First-principles data

At the r²SCAN+U+rVV10 level, Br8K3MnTl3 (No. 166) shows a normalized first moment of the occupied Mn 3d projected density of states about the VBM of -3.14 eV, a 4p orbital population per Br atom (occupied states) of 5.6 and a normalized first moment of the occupied Br 4p projected density of states about the VBM of -1.58 eV.
According to r²SCAN+rVV10, AsRb3Se16 (No. 203) has a normalized first moment of the occupied Se 4p projected density of states about the VBM of -2.63 eV.
According to r2SCAN meta-GGA, LaCoS3 (Pnma) has a normalized first moment of the occupied S 3p projected density of states about the VBM of -3.61 eV.
At the r²SCAN+rVV10 level, Ba3Bi3In (No. 64) shows a normalized first moment of the occupied Bi 6s projected density of states about the VBM of -10.11 eV, a 6p orbital population per Bi atom (occupied states) of 4.4 and a normalized first moment of the occupied Bi 6p projected density of states about the VBM of -1.38 eV.
According to r²SCAN+rVV10, ordered Rb0.5Li0.5TlSe (No. 26) has a normalized first moment of the occupied Se 4p projected density of states about the VBM of -1.29 eV.
At the r²SCAN+rVV10 level, KGa3I8 (C2/m) shows a normalized first moment of the occupied I 5p projected density of states about the VBM of -1.84 eV.
According to r²SCAN+rVV10, Br3In2K (No. 139) has a normalized first moment of the occupied Br 4p projected density of states about the VBM of -3.00 eV.
At the r²SCAN+rVV10 level, MnSe3Sn2 (No. 62) shows a normalized first moment of the occupied Se 4p projected density of states about the VBM of -3.20 eV.